monoclinic K$_{2}$Al$_{2}$Se$_{3}$S (Pm, #6)
functional: HSE06
computed smallest valence-to-conduction band gap at the same k-point: 4.000 eV
median optical excitation energy: 7.393 eV

BeP2 (C2/c), Se on P's site, site 8f at 0.17 0.06 0.92
functional: r2SCAN with HSE06 band edges
PL FWHM (300 K, hole capture, initial charge 0): 0.23 eV

tetragonal VFePtPd (I$\bar{4}$m2, #119), neutral Pt vacancy defect ($\mathrm{Va_{Pt}}$), 32-atom simulation cell
functional: r2SCAN
remark: doubtful
D(E) averaged from about 0.4 eV below to about 0.4 eV above E$_{F}$: 0.737 states/eV per atom
spin polarisation in the vicinity of the Fermi level: -59.79 %
cell spin magnetic moment: 8.7 μ_B
maximum local spin moment: 3.187 μ_B

Mg-terminated MgB$_{2}$(0001) with a NiAl(110) overlayer
functional: r2SCAN+rVV10
reversible work per unit area to separate the interface into two free surfaces: 2.58 J/m²
work of adhesion (capped at twice the metal surface energy): 2.58 J/m²
Young–Dupré contact angle: 73 degrees
interfacial separation: 2.39 angstrom

trigonal PtHgS$_{2}$ (P3m1, #156)
functional: HSE06
remark: doubtful: it relaxed to a cell whose proportions differ from the given one's by over 8%
computed VBM–CBM gap: 0.82 eV

cubic Sr$_{4}$Au (Pm$\bar{3}$m, #221)
functional: r2SCAN
shear modulus: 10.8 GPa
modulus of elasticity in tension: 27.2 GPa
Poisson's ratio ν: 0.27
crystal density: 3.80 g/cm^3
hydrostatic bulk modulus: 19.3 GPa
elastic anisotropy index Aᵁ: 0.16

ScAuGa (Pnma)
functional: r2SCAN
volume per atom: 18.3 Å^3/atom

FeAlF5 (Immm), (110) surface, ending in half a plane of F over F and FeAlF2, from the bulk band edges
functional: HSE06
VBM depth below vacuum: 6.87 eV

AgZn2InS4 (I-42m)
functional: r2SCAN
Kurtz–Perry effective second-harmonic generation coefficient d$_{KP}$: 11.0 pm/V
max. d$_{SHG}$ (all polarizations parallel): 15.0 pm/V
Miller δ: 0.088 pm/V

PtCl3I (C2/m), -1.2% biaxial strain in the (001) plane
functional: r2SCAN+D3(BJ)
lowest q = 0 optical phonon frequency ν$_{opt}$ (minus sign if imaginary): 55.91 cm-1

orthorhombic LaZn$_{3}$P$_{3}$ (Pnma, #62)
functional: r2SCAN
avg. Bader charge (La): 1.74 e
avg. Bader charge (Zn): 0.62 e
avg. Bader charge (P): -1.20 e

Zn$_{13}$K (Fm-3c, No. 226)
functional: r2SCAN
perceptual lightness L*: 87
CIE 1976 a* coordinate: 1
b* coordinate in CIELAB colour space: 0.00
C* value in CIELAB color space: 1

monoclinic SrMoF$_{7}$ (P2$_{1}$, #4)
functional: r2SCAN+U
Mo quadrupolar coupling magnitude: 9.87 MHz
highest Mo NQR frequency: 2.78 MHz

rhombohedral LiTlBi$_{2}$O$_{6}$ (R3, #146)
functional: r2SCAN shifted to the HSE06 gap
ordinary index n$_{o}$ at 589 nm (E ⊥ c): 3.38
refractive index along the c axis at 589 nm: 3.37

orthorhombic CoRh$_{4}$Pt$_{5}$ (Pmmm, #47)
functional: r2SCAN
avg. Bader charge (Co): 0.64 e
avg. Bader charge (Rh): 0.18 e
avg. Bader charge (Pt): -0.27 e

Ti$_{8}$C$_{5}$(01$\bar{1}$2) (R$\bar{3}$m) on a MgO(100) (Fm$\bar{3}$m) substrate, coincidence cell 2
functional: r2SCAN+rVV10
minimum atom–atom distance between film and substrate: 2.18 angstrom

RaCd2P2 (P-3m1)
functional: r2SCAN+rVV10
in-plane (ab) electron effective mass: 0.11 m0
electron m* (∥ c): 0.13 m0

orthorhombic Hg$_{5}$Se$_{4}$Te (Immm, #71), keeping the Sn$_{5}$Se$_{4}$Te lattice
functional: vdW-DF2
remark: doubtful
D(E) averaged from about 0.2 eV below to about 0.2 eV above E$_{F}$: 0.737 states/eV per atom

Ca3Pt2Ag (P4/mmm)
functional: r2SCAN
imaginary part of the dielectric constant due to interband transitions at 3 eV: 4.7
imaginary part of the dielectric constant due to interband transitions at 5 eV: 4.1

rhombohedral MgCdTe$_{2}$ (R3m, #160), Li replacing Cd (LiCd), Δμ at the growth limit of lowest defect ΔH$_{f}$
functional: r2SCAN+rVV10 with HSE06 band edges
defect formation energy at the valence band maximum (q = +1): 1.32 eV
defect formation energy at the valence band maximum (q = 0): 1.22 eV
defect formation energy at the valence band maximum (q = -1): 1.33 eV

Cu2VO3(AsO4) (P-1), (1-10) surface
functional: r2SCAN+U+rVV10
remark: perhaps lowered by a distortion
γ$_{surf}$: 0.73 J/m²

orthorhombic InWO$_{4}$ (Cmmm, #65)
functional: HSE06
largest magnitude of the magnetisation integrated over one W-centred atomic sphere: 0.44 μ_B

tetragonal La$_{6}$Co$_{13}$Pb (I4/mcm, #140)
functional: r2SCAN
avg. Bader charge (La): 1.06 e
avg. Bader charge (Co): -0.34 e
avg. Bader charge (Pb): -1.98 e

C9H13NOS2 (P21/m)
functional: r2SCAN+rVV10
avg. Bader charge (C): 0.19 e
avg. Bader charge (H): 0.03 e
avg. Bader charge (O): -1.20 e
avg. Bader charge (N): -1.26 e
avg. Bader charge (S): 0.17 e

cubic BaAgTiNbO$_{6}$(211) slab (F$\bar{4}$3m, #216)
functional: r2SCAN
γ$_{surf}$: 0.87 J/m²

monoclinic CaZrSi$_{2}$O$_{7}$ (C2, #5), calculated at 300 K
functional: r2SCAN
median phonon MFP for thermal transport: 7.0 nm
median v$_{g}$ of heat-carrying phonons: 3.3 km s⁻¹
median τ$_{ph}$ (heat carriers): 2.0 ps

orthorhombic Fe$_{7}$Co$_{2}$Al$_{3}$ (Immm, #71), Immm configuration, 33% heteroatomic pairs
functional: HSE06
total magnetic moment per atom: 1.79 μB per atom

triclinic CaRuO$_{4}$ (P$\bar{1}$, #2), calculated at 600 K
functional: r2SCAN
lattice contribution to the thermal conductivity parallel to a: 1.9 W/m-K
κ$_{L}$,b: 1.7 W/m-K
lattice thermal conductivity along [001]: 2.1 W/m-K

M-type LuTaO4 (C2/c), F on O's site, site 8f at 0.16 0.29 0.66
functional: r2SCAN with HSE06 band edges
PL FWHM (300 K, hole capture, initial charge 0): 0.67 eV

hexagonal CaRh$_{2}$Ga$_{3}$ (P6/mmm, #191)
functional: r2SCAN
Ca 3d partial density of states at the Fermi level per eV per Ca atom: 0.24
Rh 4d partial density of states at the Fermi level per eV per Rh atom: 0.81
Ga 4s partial density of states at the Fermi level per eV per Ga atom: 0.036
Ga 4p partial density of states at the Fermi level per eV per Ga atom: 0.45

Bi2OSe2 (P4/nmm)
functional: HSE06+D3
total magnetic moment per atom: 0.00 μB per atom

monoclinic W$_{4}$B$_{3}$ (C2/m, #12)
functional: PET-OMat-S (machine-learned potential)
G$_{VRH}$: 140.9 GPa
Young's modulus (Voigt–Reuss–Hill average): 367.9 GPa
Voigt-Reuss-Hill Poisson ratio ν$_{VRH}$: 0.305
longitudinal sound velocity v$_{l}$ (polycrystalline): 5.677 km s⁻¹
transverse sound velocity v$_{t}$ of the polycrystalline aggregate: 3.005 km s⁻¹
θ$_{D}$ from the mean sound velocity: 440.8 K